Computed values

Task: estimate the r²SCAN result for NaYbP₂S₆ in P1̄.
Answer: bulk over shear modulus 1.84, longitudinal sound speed 3.72 km/s, transverse sound speed 2.09 km/s, mean sound speed 2.32 km/s, Debye temperature 245 K and minimum lattice thermal conductivity 0.55 W/(m K)